Simulation summary

formula; symmetry; method; remark; area-specific tunnel resistance at V = 0 [log₁₀ of Ω cm²]
α-Ga₂O₃; R3̄c; Kwant, on bands from HSE06 with spin-orbit coupling; or more, for an indirect gap, without phonons; 5